First-principles data

Crystal & Space group & System & Functional & Mobility of electrons at 300 K by AMSET [cm²/(V s)] & Mobility of electrons at 300 K by AMSET along the second-best axis [cm²/(V s)] & Share of polar phonons in the pure crystal's scattering of electrons at 300 K [%] & Rate at which polar phonons scatter electrons in the pure crystal at 300 K [per ps] & Mobility with 10¹⁹ electrons per cm³ at 300 K by AMSET [cm²/(V s)] & Conductivity with 10¹⁹ electrons per cm³ at 300 K by AMSET [S/cm] \\
\hline
In$_2$SiTe & #122 & temperature: 300, bands: hse06, carriers: electrons, doping: 19 & AMSET without the carriers' screening of phonons (r²SCAN's bands fitted to HSE06's, with spin-orbit coupling) & 2055 & 2056 & 95 & 10.5 & 819 & 1312 \\